Computed values

With MS1, we obtain for cubic double perovskite Sr2AlNbO6 a theoretical widest gap near the Fermi level of 3.436 eV and a theoretical gap between filled and empty levels of 3.436 eV.

With DFT-HSE06, we obtain for Al1 As2 Ga1 In2 Sb2 (Pm, No. 6) a lowest optical phonon at the zone centre (negative if imaginary) of 46.86 cm⁻¹.

Calculations on Ta5 W2 (R-3m, No. 166) with DFT-PBEsol yield an elastic constant C33 of 379.9 GPa, an elastic constant C44 of 77.48 GPa, a Poisson's ratio (Hill average) of 0.346, a longitudinal speed of sound in a polycrystal of 4.406 km/s, a transverse speed of sound in a polycrystal of 2.140 km/s and an elastic Debye temperature of 278.5 K.

Calculations on GaAsSeS3 (P1) with r²SCAN+rVV10 yield an energy above hull of 87 meV/atom, a cohesive energy of 3.33 eV/atom and a density of 3.66 g/cm³.

With HISS+SOC, we obtain for Be2 Te3 Zn1(0 1 0) surface (Cc, No. 9) (film thickness 6.1 Å) a surface electron affinity of 3.63 eV.

Calculations on C4H10F4GeS2 (P21/c, No. 14) (at p = 4.5 GPa) with HSE06+D3(BJ) yield a mean electron mass of 1.70 m_e.

With rVV10, we obtain for Al1 Br2 I1 (P-1, No. 2) (at p = 2 GPa) a lowest optical phonon at the zone centre (negative if imaginary) of 41.69 cm⁻¹.

Calculations on Au3 Zr2 (P4/nmm, No. 129) with DFT-r2SCAN yield an absorption of a small sphere in water (400 to 700 nm) of 12 μm²/μm³ and an absorption of a small sphere in water (700 to 1350 nm) of 4.9 μm²/μm³.